First-principles data

compound & symmetry & case & functional & remark & result & experiment \\
\hline
LaPd4Al & Cmmm & - & r2SCAN & - & C$_{11}$ 185 GPa; C$_{12}$ 96.1 GPa; C$_{13}$ 95.6 GPa; C$_{22}$ 202 GPa; C$_{23}$ 95.3 GPa; C$_{33}$ 228 GPa & - \\
Fm-3m Pb(111) on Fm-3m SnF3(111) & - & - & r2SCAN+rVV10 & this method failed a lab check: work of separation & ideal work of separation (W$_{sep}$) 0.32 J/m2 & - \\
hexagonal scandium indium selenide ScInSe$_{2}$ & P6$_{3}$/mmc & (0001)-plane biaxial strain: +2% & r2SCAN & - & min. optical phonon freq. at Γ (imag. as negative) 34.80 cm^-1 & - \\
tetragonal SnGe$_{2}$Si & I-42d & - & r2SCAN & signs depend on the cell's orientation & NLO coefficient d14 38.0 pm/V & - \\
hexagonal hafnium palladium carbide Hf$_{4}$PdC$_{3}$ & P6$_{3}$/mmc & temperature: 300 & Boltzmann equation in r2SCAN & without scattering by electrons; metallic, and in good metals electrons carry most of the heat; the lattice part leaves out scattering by electrons, so may be too high & directionally averaged lattice thermal conductivity κ$_{L}$ at 300 K from the r2SCAN phonon BTE 7.03 W/mK; lowest principal lattice thermal conductivity at 300 K from the phonon Boltzmann equation with r2SCAN force constants 3.34 W/mK; anisotropy factor κ$_{lat}$(max)/κ$_{lat}$(min) at T = 300 K from the BTE with the r2SCAN meta-GGA 2.66 & - \\
monoclinic calcium lanthanum silver selenide Ca$_{2}$LaAgSe$_{4}$ & P2/m & - & r2SCAN+rVV10 & - & shear modulus G 27.6 GPa; Young's modulus of elasticity 71.4 GPa; Poisson's ratio 0.29; density ρ 5.11 g/cc; K 56.9 GPa; universal anisotropic index 0.36 & - \\
cubic LiTiRhPb intermetallic & F-43m & - & PET-OMAD-S (machine-learned potential) & - & polycrystalline longitudinal sound velocity 4.307 km/s; polycrystalline transverse sound velocity 2.025 km/s; Debye temperature (elastic) 270.6 K & - \\
PdAl & P213 & electrons & r2SCAN + spin-orbit coupling & The undoped crystal's own electrons and holes change the coefficient by 10 μV/K or more up to 10²¹ per cm³ at 300 K, up to 10²¹ at 600 K and up to 10²¹ at 900 K, and the second set's often at heavier doping and lower temperature too. Those values, of which some even have their sign reversed, hang on the overlap, and on giving electrons and holes the same relaxation time. HSE06 gives these bands no gap & thermopower at 900 K for a doping level of 1e+18 cm⁻³ 32 μV/K; thermopower at 900 K for a doping level of 1e+19 cm⁻³ 32 μV/K; thermopower at 900 K for a doping level of 1e+20 cm⁻³ 31 μV/K; thermopower at 900 K for a doping level of 1e+21 cm⁻³ 27 μV/K & - \\
monoclinic barium tin germanide Ba$_{2}$Sn$_{3}$Ge$_{2}$ & C2/m & - & r2SCAN & - & density of states at the Fermi level 0.30 per eV per atom & - \\
Ag2GaSbSe4 & I-4 & - & r2SCAN+rVV10 & - & DOS effective mass m$_{d}$* of the conduction band 0.88 m0; effective conduction band density of states (300 K) 2.1e+19 cm^-3; energy distance from the lowest conduction band to the next 0.71 eV; effective mass (holes) 0.76 m0; valence band DOS mass 1.8 m0; effective density of states in the valence band at 300 K 6.2e+19 cm^-3 & - \\
Zr2Ir3Si4 & Cmce & - & r2SCAN & - & ρλ product along the least favorable axis 42.0 ×10⁻¹⁶ Ω m² & - \\
triclinic Lu$_{2}$Co(SO$_{4}$)$_{2}$(TeO$_{3}$)$_{2}$ & P-1 & - & r2SCAN+U & - & vibrational free energy at 50 K 79 meV per atom; vibrational free energy at 100 K 77 meV per atom; vibrational free energy at 200 K 66 meV per atom; vibrational free energy at 298 K 49 meV per atom; vibrational free energy at 600 K -39 meV per atom; vibrational free energy at 1000 K -208 meV per atom & - \\
tetragonal calcium silver zirconium fluoride CaAg$_{2}$ZrF$_{8}$ & I-4 & - & r2SCAN & - & average Bader volume per Ag atom 20.6 Å³; average Bader volume per Ca atom 11.9 Å³; average Bader volume per Zr atom 9.4 Å³; average Bader volume per F atom 13.2 Å³ & - \\
cubic Ba$_{3}$SiO$_{5}$ & P-43m & - & r2SCAN & - & frequency ω of the strongest infrared-active mode 858 cm^-1; maximum IR mode intensity 2851 km/mol; infrared intensity sum 6101 km/mol; highest polar longitudinal optical phonon frequency 914 cm^-1 & - \\
pyrite-type RhSe$_{2}$ & - & - & r2SCAN & - & Rh-4d N(E$_{F}$) per eV per Rh atom 1.01; Se-4p N(E$_{F}$) per eV per Se atom 0.49 & - \\
HfPt5As & P4/mmm & - & r2SCAN & - & main component V$_{zz}$ of the EFG tensor at Hf -2.31 ×10²¹ V/m²; asymmetry parameter of the electric field gradient at Hf 0.00; Hf NQCC (absolute value) 188 MHz; highest zero-field quadrupole resonance frequency of the Hf nuclei 40.3 MHz; main component V$_{zz}$ of the EFG tensor at As 3.87 ×10²¹ V/m²; asymmetry parameter of the electric field gradient at As 0.00 & - \\
trigonal barium magnesium antimonide BaMg$_{2}$Sb$_{2}$ & P-3m1 & hole carriers & r2SCAN + spin-orbit coupling & The undoped crystal's own electrons and holes change the coefficient by 10 μV/K or more up to 10¹⁸ per cm³ at 900 K, and the second set's often at heavier doping and lower temperature too. Those values hang on the gap, and on giving electrons and holes the same relaxation time. r2SCAN usually makes a gap too narrow. HSE06 gives these bands a gap of 1.14 eV & maximum power factor per unit relaxation time (PF/τ) at 300 K 5.4 ×10¹⁰ W/(m K² s); maximum power factor per unit relaxation time (PF/τ) at 600 K 16 ×10¹⁰ W/(m K² s); maximum power factor per unit relaxation time (PF/τ) at 900 K 32 ×10¹⁰ W/(m K² s) & - \\
YBO2Te & Cmc21 & - & GW (G0W0 from r2SCAN) & - & theoretical electronic band gap 2.95 eV & - \\
Cu2CdSiTe2Se2 & Fmm2 & - & r2SCAN + spin-orbit coupling & The undoped crystal's own electrons and holes change the coefficient by 10 μV/K or more up to 10¹⁸ per cm³ at 600 K and up to 10¹⁹ at 900 K, and the second set's often at heavier doping and lower temperature too. Those values, of which some even have their sign reversed, hang on the gap, and on giving electrons and holes the same relaxation time. r2SCAN usually makes a gap too narrow. HSE06 gives these bands a gap of 1.08 eV & conductivity-to-relaxation-time ratio (undoped, a direction, 300 K) 5.5e-05 ×10¹⁸ per Ω m s; conductivity-to-relaxation-time ratio (undoped, a direction, 600 K) 0.031 ×10¹⁸ per Ω m s; conductivity-to-relaxation-time ratio (undoped, a direction, 900 K) 0.37 ×10¹⁸ per Ω m s; conductivity-to-relaxation-time ratio (undoped, b direction, 300 K) 3.3e-05 ×10¹⁸ per Ω m s; conductivity-to-relaxation-time ratio (undoped, b direction, 600 K) 0.018 ×10¹⁸ per Ω m s; conductivity-to-relaxation-time ratio (undoped, b direction, 900 K) 0.21 ×10¹⁸ per Ω m s & - \\
tetragonal rubidium plutonium oxide Rb$_{2}$Pu$_{2}$O$_{5}$ & P4/mmm & - & r2SCAN & - & energy above hull (E$_{hull}$) 127 meV per atom; cohesive energy 5.18 eV atom⁻¹; density ρ 7.28 g/cc; ΔH$_{f}$ (incl. SOC) -2.748 eV atom⁻¹ & - \\
hexagonal alpha-Al$_{2}$S$_{3}$ & - & - & r2SCAN & - & formation energy -1.24 eV atom⁻¹ & formation enthalpy = -172.9 kcal/mol, or -1.5 eV/atom (298 K, combustion microbomb calorimetry) \\
monoclinic BaH$_{4}$I$_{2}$O$_{10}$·2H$_{2}$O & C2/c & - & r2SCAN & - & C$_{11}$ 76.4 GPa; C$_{12}$ 29.8 GPa; C$_{13}$ 23.5 GPa; C$_{22}$ 65.2 GPa; C$_{23}$ 37.4 GPa; C$_{33}$ 64.7 GPa & - \\
Si$_{0.39}$Al$_{0.32}$Sc$_{0.21}$La$_{0.08}$O$_{1.43}$N$_{0.177}$ glass & - & - & a learned potential & - & density ρ 3.246 g/cc; number density n 77.815 atoms/nm³; average coordination number of the cations 4.729 & - \\
CuSiO$_{3}$·H$_{2}$O dioptase & - & - & revTPSS & - & formation energy -1.47 eV atom⁻¹ & formation enthalpy = -324.8 kcal/mol for CuSiO3(H2O) (dioptase) \\
LaBiRuO5 & P21/c & - & r2SCAN+rVV10 & - & average volume per atom 13.0 Å^3/atom & - \\
Mg2ZnF6 & Pnnm & at 600 K & r2SCAN & - & cubic anharmonic force as a percentage of the harmonic force at classical thermal displacements 29; Γ$_{4ph}$ as a percentage of Γ$_{total}$ for heat-carrying phonons 12; percent of lattice heat conduction due to interband phonon tunneling 23 & - \\
orthorhombic LaIr$_{2}$Ga$_{3}$ intermetallic & Cmcm & - & r2SCAN & - & energy cost of the most favourable interchange of two atoms of different species 1.59 eV & - \\
γ-TiAl & P4/mmm & +1.2% shear deformation between [001] and [110] & LDA & - & min. optical phonon freq. at Γ (imag. as negative) 271.3 cm^-1 & - \\
tetragonal yttrium silver silicide Y$_{2}$Ag$_{5}$Si$_{2}$ & P4/mmm & at the lattice parameters of Y$_{2}$Pd$_{5}$Si$_{2}$ & r2SCAN & - & average nearest-neighbor distance 2.579 angstrom; average Ag-site bond length (first coordination sphere) 2.733 angstrom & - \\
paraelectric SbSI & Pnma & - & r2SCAN and r2SCAN+rVV10 & - & ε(0) 122.0 & SbSI (phase not stated): static permittivity = 2000 (273 K, at 100 kHz) \\
orthorhombic cobalt telluride CoTe$_{2}$ & Pnma & - & r2SCAN, from the Fermi surface & - & average plasma frequency 2.26 eV & - \\
rocksalt RbCl & - & structure relaxed with r2SCAN+rVV10 & G0W0 from r2SCAN, plus r2SCAN's shift by spin-orbit coupling & - & theoretical electronic band gap 8.28 eV & band gap = 8.5 eV (rock salt, mostly low-temperature values) \\